Computed values

| Formula | Symmetry | Functional | Result |
|---|---|---|---|
| tetragonal Cu₂Ga₂Sr₃O₅Se₂ | #139 | DFT (PBEsol) | conventional cell volume (Z = 2) 411.9 Å³ |
| tetragonal NbZrCN | #123 | BEEF-vdW | volume of the conventional unit cell 47.10 Å³; number of formula units Z 1; volume per atom 11.77 Å³ |
| trigonal PtRu₂ | #164 | DFT (PBEsol) | cell volume (6 atoms) 83.48 Å³; volume per atom 13.91 Å³ |
| Ca2CoVO6 | P21/c | r²SCAN+U | volume of the conventional unit cell 204.6 Å³; number of atoms in the cell 20 |
| tetragonal MoTa₂Ti | #123 | EAM (force field) | unit cell volume 68.98 Å³; number of formula units Z 1; volume per atom 17.24 Å³ |
| V3Tc2O10 | P42/mnm | r²SCAN+U | volume of the conventional unit cell 309.6 Å³; number of formula units Z 2 |
| triclinic Na₆Ca₄O₂₆S₆ | #1 | DFT (r2SCAN) | unit-cell volume (42 atoms) 530.5 Å³ |
| MoRuIrO6 | P3m1 | SevenNet-l3i5 (machine-learned potential) | unit cell volume (Z = 1) 89.72 Å³ |
| MnGaAl2 | I4/mmm | DFT (r2SCAN) | unit cell volume 117.0 Å³; number of formula units Z 2 |
| rutile vanadium dioxide | - | hybrid DFT (HSE06) | unit cell volume 58.33 Å³; number of formula units Z 2 |
| trigonal Ti₅N₄ | #164 | DFT (r2SCAN) | unit cell volume (9 atoms) 93.69 Å³ |
| Ti2Fe3Al | P4/mmm | EAM (force field) | unit-cell volume (6 atoms) 83.72 Å³ |
| rhombohedral Zr₃S₅Se | #146 | rVV10 | conventional cell volume (hexagonal axes) 638.1 Å³; number of formula units Z 3 |
| tetragonal PbNiFe₂ | #123 | PET-OMat-S (machine-learned potential) | volume of the conventional unit cell 57.97 Å³; number of formula units Z 1 |
| Nb3Cu2AuZn6 | Cmmm | BEEF-vdW | conventional cell volume (Z = 2) 371.1 Å³; volume per atom 15.46 Å³ |
| monoclinic PtNbS₄ | #10 | DFT (LDA) | volume of the unit cell (6 atoms) 109.5 Å³ |